Simulation summary

We ran HSE06 with spin-orbit coupling on NbNiIn (F-43m) and found that its bandgap calculated using HSE06 with SOC is 0.06 eV, its E$_{inv}$ (HSE06, negative for inverted bands) is -0.06 eV and its topological energy gap from the HSE06 hybrid functional is 0.06 eV. When Bi$_2$BaLi$_2$S$_2$ (R$\bar{3}$m) is calculated with HSE06 with spin-orbit coupling, the bandgap calculated using HSE06 with SOC is 0.49 eV and the topological energy gap from the HSE06 hybrid functional is 0.49 eV. When Bi$_2$CaBr$_2$ (R$\bar{3}$m) is calculated with HSE06 with spin-orbit coupling, the bandgap calculated using HSE06 with SOC is 0.56 eV and the topological energy gap from the HSE06 hybrid functional is 0.56 eV. When BiPbO (P2$_1$/m) is calculated with HSE06 with spin-orbit coupling, the bandgap calculated using HSE06 with SOC is 0.23 eV and the topological energy gap from the HSE06 hybrid functional is 0.23 eV. We ran HSE06 with spin-orbit coupling on TaAgS$_3$ (Cmcm) and found that its bandgap calculated using HSE06 with SOC is 0.31 eV, its E$_{inv}$ (HSE06, negative for inverted bands) is 0.73 eV and its topological energy gap from the HSE06 hybrid functional is 0.00 eV. We ran HSE06 with spin-orbit coupling on ordered Sn$_{0.5}$Ge$_{0.5}$Te (P4/mmm) and found that its bandgap calculated using HSE06 with SOC is 0.00 eV, its E$_{inv}$ (HSE06, negative for inverted bands) is -0.60 eV and its topological energy gap from the HSE06 hybrid functional is 0.00 eV.